DFT results

compound & symmetry & theory & specific heat at constant volume at 298 K [J/g·K] \\
\hline
orthorhombic La$_2$(CN$_2$)NCl & Cmmm & r²SCAN & 0.367 \\
CoO2 & C2/m & r2SCAN+U+rVV10 & 0.549 \\
AcHICl & R3m & r2SCAN+rVV10 & 0.203 \\
tetragonal Li$_2$CaSiO$_4$ & I$\bar{4}$2m & r²SCAN & 0.936 \\
tetragonal Rb$_2$MnF$_5$ & P4/mmm & r2SCAN+U & 0.548 \\
tetragonal BaSrZn$_2$F$_8$ & I$\bar{4}$ & r²SCAN & 0.523 \\
SiAsS & P-1 & r2SCAN+rVV10 & 0.473 \\
tetragonal Cs$_2$Cu$_2$TiSe$_4$ & P4$_2$/mcm & r2SCAN+rVV10 & 0.283 \\